Simulation summary

compound  space group  functional  remark  result  experiment
BaBi$_2$O$_4$  R$\bar{3}$m, No. 166  r²SCAN+rVV10  elastically unstable  theoretical density 7.26 g/cm^3  -
BaP$_2$Sn$_2$  P4$_2$mc, No. 105  r²SCAN+rVV10  -  theoretical density 4.88 g/cm^3; signed distance to the hull of all other phases (positive above) 55 meV atom⁻¹; cohesive energy (E$_{coh}$) 3.81 eV atom⁻¹  -
AgIn3Te5  R3  r²SCAN+rVV10  -  theoretical density 5.87 g/cm^3; signed distance to the hull of all other phases (positive above) 32 meV atom⁻¹; cohesive energy (E$_{coh}$) 2.98 eV atom⁻¹  -
Mg$_6$O$_{20}$Sn$_7$  P$\bar{1}$, No. 2  r²SCAN  -  theoretical density 5.71 g/cm^3; signed distance to the hull of all other phases (positive above) 35 meV atom⁻¹; cohesive energy (E$_{coh}$) 4.97 eV atom⁻¹  -
Mo6Fe7  R-3m  r²SCAN  -  theoretical density 9.29 g/cm^3  -
mercury(II) hydroxide fluoride  P2$_1$2$_1$2$_1$, No. 19  r²SCAN+rVV10  -  theoretical density 7.93 g/cm^3; signed distance to the hull of all other phases (positive above) -13 meV atom⁻¹; cohesive energy (E$_{coh}$) 2.87 eV atom⁻¹  -
ferric titanate  Pc, No. 7  r²SCAN+U  -  theoretical density 4.80 g/cm^3  Fe2TiO5 (pseudobrookite, Cmcm): density 4.39 g/cm³ (calculated from unit cell, X-ray)
Ba$_2$FeO$_6$U  Fm$\bar{3}$m, No. 225  r²SCAN+U  -  theoretical density 7.50 g/cm^3; signed distance to the hull of all other phases (positive above) -39 meV atom⁻¹  -
Er3NiRhSi4  P-6  r²SCAN+rVV10  -  theoretical density 7.90 g/cm^3; signed distance to the hull of all other phases (positive above) 59 meV atom⁻¹; total DOS at the Fermi energy 0.50 per eV per atom  -
Fe$_2$MnSn  Fm$\bar{3}$m, No. 225  PBEsol  not the ground state  theoretical density 9.367 g/cm^3; average nearest-neighbor distance ⟨d$_{NN}$⟩ 2.542 Å; unit-cell parameter a 5.871 Å; average of the 8 shortest interatomic distances from the Sn site 2.542 Å  -
Ru$_3$Si  P4/mmm, No. 123  r²SCAN  -  theoretical density 10.58 g/cm^3; signed distance to the hull of all other phases (positive above) 126 meV atom⁻¹; cohesive energy (E$_{coh}$) 6.09 eV atom⁻¹; total DOS at the Fermi energy 0.65 per eV per atom  -
AsF$_5$Sr$_2$Ti$_2$  Fmm2, No. 42  r²SCAN+U  -  theoretical density 4.21 g/cm^3; signed distance to the hull of all other phases (positive above) 40 meV atom⁻¹  -
In$_7$NiO$_{32}$V$_8$  C2/m, No. 12  r²SCAN  -  theoretical density 4.64 g/cm^3; signed distance to the hull of all other phases (positive above) 24 meV atom⁻¹; cohesive energy (E$_{coh}$) 5.33 eV atom⁻¹  -
amorphous Si$_{0.83}$Ge$_{0.17}$O$_2$  -  r²SCAN+rVV10  a learned potential made the glass  density (d) 2.572 g/cm^3; Young modulus 66.213 GPa; average cation coordination number 4.015; average distance between bonded atoms 1.643 Å; formation energy -2.748 eV atom⁻¹  -
BrClLiNa  R3m, No. 160  r²SCAN  -  theoretical density 2.82 g/cm^3; signed distance to the hull of all other phases (positive above) 31 meV atom⁻¹; cohesive energy (E$_{coh}$) 3.23 eV atom⁻¹  -
AlGdRh  Pnma, No. 62  r²SCAN  -  theoretical density 8.21 g/cm^3; signed distance to the hull of all other phases (positive above) -40 meV atom⁻¹; cohesive energy (E$_{coh}$) 5.26 eV atom⁻¹; total DOS at the Fermi energy 0.59 per eV per atom  -
F$_7$GaGe  C222$_1$, No. 20  r²SCAN+rVV10  -  theoretical density 4.60 g/cm^3; signed distance to the hull of all other phases (positive above) 7 meV atom⁻¹; cohesive energy (E$_{coh}$) 4.21 eV atom⁻¹  -
O$_4$Se$_2$SrV$_2$  P$\bar{1}$, No. 2  r²SCAN  -  theoretical density 4.22 g/cm^3; signed distance to the hull of all other phases (positive above) 80 meV atom⁻¹; cohesive energy (E$_{coh}$) 5.29 eV atom⁻¹; total DOS at the Fermi energy 0.11 per eV per atom  -
In2SeS  Cc  r²SCAN+rVV10  -  theoretical density 5.55 g/cm^3; signed distance to the hull of all other phases (positive above) 22 meV atom⁻¹; cohesive energy (E$_{coh}$) 3.41 eV atom⁻¹  -
GaGdIn$_6$Se$_{20}$  P2$_1$, No. 4  r²SCAN+rVV10  -  theoretical density 5.26 g/cm^3; signed distance to the hull of all other phases (positive above) 77 meV atom⁻¹; cohesive energy (E$_{coh}$) 3.30 eV atom⁻¹  -
KHf2Ta3N6  P-6m2  r²SCAN  -  theoretical density 11.92 g/cm^3; signed distance to the hull of all other phases (positive above) 150 meV atom⁻¹; cohesive energy (E$_{coh}$) 6.85 eV atom⁻¹; total DOS at the Fermi energy 0.13 per eV per atom  -
amorphous Ge27Se45Te28  -  r²SCAN+rVV10  a learned potential made the glass  density (d) 4.627 g/cm^3; Young modulus 15.450 GPa; average coordination number 2.543; average distance between bonded atoms 2.479 Å; formation energy -0.103 eV atom⁻¹  -
Co$_9$Si$_4$Sm  I4/mcm, No. 140  r²SCAN  -  theoretical density 7.74 g/cm^3; signed distance to the hull of all other phases (positive above) -2 meV atom⁻¹; total DOS at the Fermi energy 0.35 per eV per atom  density 7.553 g/cm³ (Ce2Ni17Si9 type, powder, X-ray density, X-ray Rietveld refinement)
InGaAlSb3  Imm2  r²SCAN+rVV10  -  theoretical density 5.21 g/cm^3; signed distance to the hull of all other phases (positive above) 13 meV atom⁻¹; cohesive energy (E$_{coh}$) 3.17 eV atom⁻¹  -